Computed values

[PBEsol+DMFT] HfNbS2Te2 in P3m1: electronic heat capacity coefficient γ = 11.994 mJ/(mol K²)
[r²SCAN] Ba3Pt2Au4 in C2/m: energy above hull = 54 meV/atom, cohesive energy = 4.24 eV/atom, states at Fermi level = 0.32 per eV per atom, unenhanced Sommerfeld coefficient = 6.66 mJ/(mol K²), density = 10.66 g/cm³, formation energy with spin-orbit coupling = -0.750 eV/atom
[r²SCAN] MgGaCrS4 in Imma: vibrational entropy (50 K) = 10.5 J/(mol K), vibrational entropy (100 K) = 43.4 J/(mol K), vibrational entropy (200 K) = 118.3 J/(mol K), vibrational entropy (298 K) = 176.4 J/(mol K), vibrational entropy (600 K) = 290.5 J/(mol K), vibrational entropy (1000 K) = 378.0 J/(mol K)
[r2SCAN+rVV10] Cs4KMg3Br12 in Im-3m: energy above hull = 69 meV/atom, cohesive energy = 3.14 eV/atom, states at Fermi level = 0.67 per eV per atom, unenhanced Sommerfeld coefficient = 31.6 mJ/(mol K²), density = 3.98 g/cm³
[r²SCAN] ScZr2TaO in P4/mmm: energy above hull = 132 meV/atom, cohesive energy = 6.41 eV/atom, states at Fermi level = 0.59 per eV per atom, unenhanced Sommerfeld coefficient = 6.95 mJ/(mol K²), density = 7.99 g/cm³, formation energy with spin-orbit coupling = -1.167 eV/atom
[r²SCAN] Ag3In with Fe on 2 of 15 Ag sites and Sb on 1 of 5 In sites (remark: it fails the test of stability): volume change on forming from the elements = -6.14 %, heat of formation = 0.0584 eV/atom, energy above competing phases = 0.11 eV/atom
[PBEsol+DMFT] HfFeRhAl, (110)-oriented slab, ≈9 Å thick, Al → Ga substitution at the outermost Al sites: electronic heat capacity coefficient γ = 11.600 mJ/(mol K²)
[PBEsol+DMFT] Hf3V3C5N in P4/mmm: electronic heat capacity coefficient γ = 32.30 mJ/(mol K²)